| crystal | symmetry | functional | proportion of the positive part of the thermal expansion coefficient α at 300 K cancelled by phonons with Grüneisen parameter γ < 0, from the r2SCAN functional [%] | r2SCAN full-QHA average linear CTE at 300 K [×10⁻⁶ K⁻¹] |
|---|---|---|---|---|
| HfTi3B8 | P6/mmm | DFT (r2SCAN) | 0.00 | 5.3 |